Calculated properties

SnAu2K2S4 (space group P-1) by AM05 => cell volume V (18 atoms) 511.7 Å³
SnSiSe3 (space group P21/m) by rev-vdW-DF2 => conventional cell volume 266.1 Å³, number of atoms in the cell 10
LuRuC (space group P42/mmc) by r²SCAN+rVV10 => cell volume V (Z = 2) 92.04 Å³
ZnBr2 (space group I-42d) by PET-OMAD-S (machine-learned potential) => unit-cell volume (12 atoms) 354.3 Å³
B8P3As4Sb (space group Pm) by r2SCAN meta-GGA => cell volume (Z = 1) 214.7 Å³, volume per atom 13.42 Å³
ZrGeTe3 (space group R3m) by r²SCAN+rVV10 => unit cell volume (hexagonal axes) 442.0 Å³, number of atoms in the cell 15, volume per atom 29.47 Å³
GaInAlBAs4 (space group Pm) by r²SCANh+SOC => unit cell volume (8 atoms) 171.5 Å³
BiTlO3 (space group R3c) by HSE06 hybrid DFT => unit cell volume (hexagonal axes) 471.6 Å³, number of atoms in the cell 30